According to r2SCAN+rVV10 with HSE06 band edges, the 1T-TaSe₂/SnSe monolayer junction (remark: this method failed a lab check: a barrier's change between two contacts, against spectra) has a Schottky barrier to the conduction band of 1.45 eV and a Schottky barrier to the valence band of 0.095 eV.